First-principles data

[r2SCAN+rVV10] L21 Co2MnGe(100)/PbFCl-type lanthanum fluorosulfide (001) interface (remark: this method failed a lab check: work of separation): W_sep = 2.51 J m⁻²
[r2SCAN+rVV10] monoclinic lanthanum disilicate (011)/α-SrTa2O6(100) interface: W_sep = 1.41 J m⁻², minimum interfacial distance = 2.29 Å, interfacial dipole = -2.02 eV
[r2SCAN+rVV10] rhombohedral copper indium oxide (01-12)/tetragonal thallium indium diselenide (110) interface: W_sep = 0.61 J m⁻², minimum interfacial distance = 2.86 Å, interfacial dipole = 0.89 eV
[r2SCAN+rVV10] cubic rubidium fluoride (100)/cubic scandium nitride (100) interface: W_sep = 0.329 J m⁻², minimum interfacial distance = 2.26 Å, interfacial dipole = -2.45 eV
[r2SCAN+rVV10] tantalum nitride (11-20) [P-6m2]/D019 trititanium aluminide (0001) interface: W_sep = 4.83 J m⁻², minimum interfacial distance = 2.21 Å, work function difference (TaN minus Ti3Al) = 0.28 eV
[r2SCAN+rVV10] tetragonal yttrium disilicide (001)/orthorhombic BaPdS2(010) interface (remark: this method failed a lab check: work of separation): W_sep = 0.756 J m⁻²
[r2SCAN+rVV10] orthorhombic zirconium monosilicide (010)/rhombohedral copper aluminum oxide (01-12) interface (remark: this method failed a lab check: work of separation): W_sep = 1.22 J m⁻²
[r2SCAN+rVV10] hexagonal tungsten diselenide (0001)/trigonal tin diselenide (0001) interface: W_sep = 0.272 J m⁻², minimum interfacial distance = 3.59 Å, interfacial dipole = -0.348 eV
[r2SCAN+rVV10] tetragonal Ba4As2O(001)/hexagonal zinc oxide (10-10) interface: W_sep = 1.69 J m⁻², minimum interfacial distance = 2.41 Å, interfacial dipole = -1.73 eV
[r2SCAN+rVV10] P4/mmm Ba2Nb5O9(001) on Fm-3m LiCl(100) (remark: this method failed a lab check: work of separation): W_sep = 0.57 J m⁻²
[r2SCAN+rVV10] cubic YZn(110)/cubic LuMg(110) interface, fit 2: W_sep = 2.50 J m⁻², minimum interfacial distance = 2.94 Å, work function difference (YZn minus LuMg) = -0.352 eV
[r2SCAN+rVV10] cubic cesium bromide (110)/monoclinic arsenic triselenide (010) interface: W_sep = 0.300 J m⁻², minimum interfacial distance = 3.35 Å, interfacial dipole = -0.404 eV
[r2SCAN+rVV10] Fd-3m LuRh2(111) on Pna21 BeSiN2(010) (remark: this method failed a lab check: work of separation): W_sep = 2.82 J m⁻²
[r2SCAN+rVV10] hexagonal niobium nitride (10-12)/CsCl-type ErMg(100) interface: W_sep = 4.06 J m⁻², minimum interfacial distance = 2.18 Å, work function difference (NbN minus ErMg) = 0.95 eV
[r2SCAN+rVV10] P63/mmc Zn(0001) on I-42d AgGaSe2(101) (remark: this method failed a lab check: work of separation): W_sep = 0.792 J m⁻²
[r2SCAN+rVV10] hexagonal Ti2InN(0001)/hexagonal titanium diboride (0001) interface: W_sep = 8.67 J m⁻², minimum interfacial distance = 2.38 Å, work function difference (Ti2InN minus TiB2) = -1.42 eV
[r2SCAN+rVV10] orthorhombic nickel monosilicide (111)/bcc chromium(100) interface: W_sep = 3.51 J m⁻², minimum interfacial distance = 2.40 Å, work function difference (NiSi minus Cr) = 0.99 eV
[r2SCAN+rVV10] hexagonal strontium(0001)/hexagonal ruthenium(0001) interface, fit 2: W_sep = 2.51 J m⁻², minimum interfacial distance = 2.92 Å, work function difference (Sr minus Ru) = -2.20 eV
[r2SCAN+rVV10] α-Al(111)/orthorhombic La3TaO7(110) interface, fit 4 (remark: this method failed a lab check: work of separation): W_sep = 1.02 J m⁻²
[r2SCAN+rVV10] cubic lanthanum monosulfide (100)/CaF2-type nickel disilicide (110) interface: W_sep = 1.76 J m⁻², minimum interfacial distance = 2.83 Å, work function difference (LaS minus NiSi2) = -2.69 eV
[r2SCAN+rVV10] Pm-3m ZrRu(110) on P21/c CaTiSiO5(100) (remark: this method failed a lab check: work of separation): W_sep = 1.68 J m⁻²
[r2SCAN+rVV10] tetragonal titanium trialuminide (101)/orthorhombic phosphorus pentoxide (100) interface (remark: this method failed a lab check: work of separation): W_sep = 0.25 J m⁻²
[r2SCAN+rVV10] cubic chromium nitride (100)/monoclinic alumina(100) interface: W_sep = 2.55 J m⁻², minimum interfacial distance = 2.00 Å, interfacial dipole = 0.38 eV
[r2SCAN+rVV10] monoclinic zirconium triselenide (001)/hexagonal copper scandium oxide (11-20) interface: W_sep = 0.46 J m⁻², minimum interfacial distance = 2.93 Å, interfacial dipole = 0.39 eV